[DFT-PBEsol] chalcopyrite ZnSiAs2: volume of the unit cell = 342.1 Å³, number of formula units Z = 4
[PET-OMAD-S (machine-learned potential)] tetragonal Ca-Zn-Ga-Al compound Ca2ZnGa3Al4 [P-4m2]: volume of the unit cell = 194.5 Å³, number of atoms in the cell = 10